double perovskite Ca2MgIrO6 by DFT (r2SCAN) → unit-cell volume (20 atoms) 228.6 Å³
Gd2FeOsB4 [P21/m, no. 11] by DFT (r2SCAN) → cell volume V 198.2 Å³, number of formula units Z 2